PET-MAD-S 1.6 (machine-learned potential) run on spinel ZnGa₂O₄, at p = 1.5 GPa finished: lattice thermal conductivity at 300 K, averaged over x, y and z = 22.48 W/(m K), directionally averaged lattice thermal conductivity at 300 K without isotope scattering = 22.90 W/(m K); vs lab value: ZnGa2O4 (spinel, Fd-3m) at ambient pressure: thermal conductivity 22.1 W/(m K) (single crystal, 298 K)
DFT (PBEsol) run on Hf₃SnO₈ (P-43m, #215) (remark: doubtful) finished: lattice thermal conductivity at 300 K, averaged over x, y and z = 4.069 W/(m K), directionally averaged lattice thermal conductivity at 300 K without isotope scattering = 4.077 W/(m K)